| formula | symmetry | theory | occupied Cd 4d band center relative to the valence band maximum [eV] | number of electrons in occupied 4p states per Br atom | occupied Br 4p band center relative to the valence band maximum [eV] |
|---|---|---|---|---|---|
| Br6CdCs2Pb | Fm-3m, #225 | r2SCAN+rVV10 | -7.79 | 5.6 | -1.81 |